First-principles data

Sc<sub>3</sub>AsTe<sub>3</sub> (No. 221); r2SCAN+rVV10; unit-cell volume: 185.2 Å³; number of atoms in the cell: 7
Ni<sub>3</sub>PtAs<sub>8</sub> (No. 148); SevenNet-l3i5 (machine-learned potential); unit-cell volume (hexagonal axes): 603.8 Å³; number of formula units Z: 3
La2GaAlO6 (R-3); DFT-PBE; unit-cell volume (hexagonal axes): 350.4 Å³; number of atoms in the cell: 30
barium tungstate (BaWO<sub>4</sub>) (No. 180); DFT-r2SCAN; unit-cell volume: 414.7 Å³; number of atoms in the cell: 18